First-principles data

formula	symmetry	theory	result
RbSc(SeO3)2	P63mc	rev-vdW-DF2	cell volume V (20 atoms) 331.0 Å³
beta-palladium(II) chloride	-	r2SCAN+rVV10	cell volume V (hexagonal axes, 54 atoms) 1233 Å³
Pb7Si (lead silicide)	P3m1	PET-MAD-S 1.6 (machine-learned potential)	cell volume V (Z = 1) 308.0 Å³; volume per atom 38.50 Å³
Mn-Au compound MnAu	P4/mmm	DFT (PBEsol)	cell volume V (Z = 1) 30.89 Å³; volume per atom 15.45 Å³